First-principles data

At the GFN1-xTB (tight binding) level, Al5NP2As2 [R3m] shows a unit-cell volume (hexagonal axes) of 591.2 Å³ and a number of formula units Z of 3.